Calculations on SrCaNF in R3m, rhombohedral with r2SCAN yield a convex hull distance ΔE_hull of 21 meV per atom, an E_coh of 4.53 eV per atom and a ρ of 3.91 g/cm^3.
With r2SCAN+rVV10, we obtain for Cu4Sc3Te6 in C2/m a net spin moment of 0.00 μB/atom.
Calculations on V11Cr in Cmmm, orthorhombic with SevenNet-l3i5 (machine-learned potential) yield a compression modulus of 185 GPa.
With r2SCAN+rVV10, we obtain for K2AuInI6 in R3 a principal component of the electric field gradient at the indium site of 3.21 ×10²¹ V/m², a η of the EFG at In of 0.00, an In quadrupolar coupling magnitude of 59.9 MHz and a highest zero-field quadrupole resonance frequency of the In nuclei of 9.99 MHz.
Calculations on B4PAsSb2 in Pmm2, orthorhombic with r2SCAN yield a cell length a of 3.499 angstrom, a unit-cell edge length b of 3.502 angstrom and a cell parameter along the c axis of 9.958 angstrom.
With r2SCAN, we obtain for La2C2Cl in C2/c, monoclinic an intraband plasma frequency of 2.83 eV, a vF,rms of 5.15 ×10⁵ m/s, a bulk resistivity × electron mean free path of 39.6 ×10⁻¹⁶ Ω m², a smallest principal plasma frequency of 0.48 eV, a largest intraband plasma frequency of 4.35 eV and a product of bulk resistivity and mean free path (ρ0λ) along the optimal axis of 19.0 ×10⁻¹⁶ Ω m².
With HSE06, we obtain for Ra2ZrSnO6 in Fm-3m, cubic a computed band-gap energy of 5.49 eV.
Calculations on LiAcOS in P4/nmm, tetragonal with r2SCAN yield a convex hull distance ΔE_hull of 0.0 meV per atom, an E_coh of 5.44 eV per atom, a ρ of 6.17 g/cm^3 and a formation energy with SOC of -2.710 eV per atom.
Calculations on the (V_S + Cl_S) complex in molybdenite (MoS2) in P63/mmc, hexagonal with HSE06 yield a total magnetisation (charge state 0) of 1 μ_B and a total magnetisation (charge state -1) of 2 μ_B.
Calculations on the (111) surface of Ba2PtHfO6 in Fm-3m (ending in half a plane of Pt over BaO3) with r2SCAN yield a specific surface energy of 1.83 J/m2.
Calculations on Sr2ZnAl in Amm2, orthorhombic with r2SCAN yield an energy width ΔE of the hyperbolic window of 0.33 eV and a ⟨ε2^inter⟩ (800–2500 nm) of 19.
With r2SCAN, we obtain for YSc2As3 in Immm, orthorhombic an unscreened Drude plasma energy of 2.30 eV, a lowest plasmon excitation energy of 16.79 eV, an αs (opaque sample) of 59 %, a luminous transmittance T_lum for a 10 nm thin film of 33 %, an energy width ΔE of the hyperbolic window of 0.00 eV and a ⟨ε2^inter⟩ (800–2500 nm) of 7.3.